Computed values

Calculations on ZnPb2HgS4 (P-42m) with r²SCANh yield a volume of the conventional unit cell of 226.9 Å³ and a number of formula units Z of 1.
With LDA, we obtain for La4Se3SAt4 (Cm) a volume of the conventional unit cell of 874.3 Å³ and a number of formula units Z of 2.